When Cu₃GeLa (#63) is calculated with DFT (r2SCAN), the interband ε2 (0.5 eV) is 73, the interband ε2 (0.75 eV) is 48, the interband ε2 (1 eV) is 36, the interband ε2 (1.25 eV) is 31, the interband ε2 (1.5 eV) is 23 and the interband ε2 (2 eV) is 12.

When Cu₄P₂Zr₃ (#189) is calculated with DFT (r2SCAN), the interband ε2 (0.5 eV) is 31, the interband ε2 (0.75 eV) is 26, the interband ε2 (1 eV) is 22, the interband ε2 (1.25 eV) is 21, the interband ε2 (1.5 eV) is 20 and the interband ε2 (2 eV) is 20.

When B₄LuTa (#71) is calculated with DFT (r2SCAN), the interband ε2 (3 eV) is 13 and the interband ε2 (5 eV) is 9.1.

We ran DFT (r2SCAN) on Mo₃V₃W₂ (#71) and found that its interband ε2 (3 eV) is 21 and its interband ε2 (5 eV) is 17.

We ran DFT (r2SCAN) on FeTa₃Zr₂ (#194) and found that its interband ε2 (0.5 eV) is 77, its interband ε2 (0.75 eV) is 59, its interband ε2 (1 eV) is 49, its interband ε2 (1.25 eV) is 45, its interband ε2 (1.5 eV) is 36 and its interband ε2 (2 eV) is 26.

When CGaMoTi (#186) is calculated with DFT (r2SCAN), the interband ε2 (3 eV) is 20 and the interband ε2 (5 eV) is 15.

When V2NiGa (Immm) is calculated with DFT (r2SCAN), the interband ε2 (0.5 eV) is 64, the interband ε2 (0.75 eV) is 62, the interband ε2 (1 eV) is 34, the interband ε2 (1.25 eV) is 34, the interband ε2 (1.5 eV) is 26 and the interband ε2 (2 eV) is 19.

When Na3Ba7Pt2 (Cmmm) is calculated with DFT (r2SCAN), the interband ε2 (3 eV) is 3.8 and the interband ε2 (5 eV) is 2.1.

When CuLaPt (#187) is calculated with DFT (r2SCAN), the interband ε2 (0.5 eV) is 42, the interband ε2 (0.75 eV) is 38, the interband ε2 (1 eV) is 34, the interband ε2 (1.25 eV) is 26, the interband ε2 (1.5 eV) is 15 and the interband ε2 (2 eV) is 18.

When Pd₂Te₃Zr (#11) is calculated with r²SCAN+rVV10, the interband ε2 (3 eV) is 13 and the interband ε2 (5 eV) is 6.5.

When SnY₁₂Zn₆ (#204) is calculated with DFT (r2SCAN), the interband ε2 (3 eV) is 7.5 and the interband ε2 (5 eV) is 4.8.

When Ag₄As₂Ca (#166) is calculated with DFT (r2SCAN), the interband ε2 (3 eV) is 13 and the interband ε2 (5 eV) is 7.0.

We ran DFT (r2SCAN) on YRh2Cu3 (P6/mmm) and found that its interband ε2 (3 eV) is 14 and its interband ε2 (5 eV) is 6.2.

We ran DFT (r2SCAN) on Ge₂Hf₃Mn₃Si (#189) and found that its interband ε2 (0.5 eV) is 41, its interband ε2 (0.75 eV) is 30, its interband ε2 (1 eV) is 37, its interband ε2 (1.25 eV) is 27, its interband ε2 (1.5 eV) is 22 and its interband ε2 (2 eV) is 20.

We ran DFT (r2SCAN) on LaMgGeH (P4/nmm) and found that its interband ε2 (3 eV) is 18 and its interband ε2 (5 eV) is 7.5.

When Au₅Ca₆Pd (#65) is calculated with DFT (r2SCAN), the interband ε2 (3 eV) is 5.5 and the interband ε2 (5 eV) is 5.9.

When N₆W₂Y₃ (#139) is calculated with DFT (r2SCAN), the interband ε2 (3 eV) is 7.7 and the interband ε2 (5 eV) is 9.4.

We ran DFT (r2SCAN) on CNSc₆Sn₂ (#123) and found that its interband ε2 (0.5 eV) is 2.3, its interband ε2 (0.75 eV) is 2.2, its interband ε2 (1 eV) is 14, its interband ε2 (1.25 eV) is 28, its interband ε2 (1.5 eV) is 17 and its interband ε2 (2 eV) is 10.

We ran DFT (r2SCAN) on CuMg₃Rh₂ (#123) and found that its interband ε2 (3 eV) is 8.4 and its interband ε2 (5 eV) is 4.7.

We ran DFT (r2SCAN) on CaLa2HfP4 (P2/m) and found that its interband ε2 (3 eV) is 8.6 and its interband ε2 (5 eV) is 8.5.

We ran DFT (r2SCAN) on AgPd₄Sc (#12) and found that its interband ε2 (3 eV) is 14 and its interband ε2 (5 eV) is 5.6.

We ran DFT (r2SCAN) on Sc₃SiTe₂ (#12) and found that its interband ε2 (0.5 eV) is 0.85, its interband ε2 (0.75 eV) is 1.1, its interband ε2 (1 eV) is 3.5, its interband ε2 (1.25 eV) is 9.0, its interband ε2 (1.5 eV) is 12 and its interband ε2 (2 eV) is 12.

We ran DFT (r2SCAN) on RuTa₃ (#223) and found that its interband ε2 (0.5 eV) is 65, its interband ε2 (0.75 eV) is 63, its interband ε2 (1 eV) is 49, its interband ε2 (1.25 eV) is 34, its interband ε2 (1.5 eV) is 38 and its interband ε2 (2 eV) is 40.

We ran DFT (r2SCAN) on InLa₂Rh (#62) and found that its interband ε2 (3 eV) is 13 and its interband ε2 (5 eV) is 8.3.